DFT results

compound; symmetry; system; method; acceptor ionization energy (0/-) [eV]; (0/-) acceptor level below the conduction band [eV]; (-/2-) double acceptor level above the valence band [eV]; (-/2-) double acceptor level below the conduction band [eV]; (2-/3-) triple acceptor level above the valence band [eV]; (2-/3-) triple acceptor level below the conduction band [eV]
GeSb₂Se₄; R3̄m; vacancy on the antimony sublattice (V_Sb); DFT-HSE06; 0.00; 0.41; 0.00; 0.41; 0.00; 0.41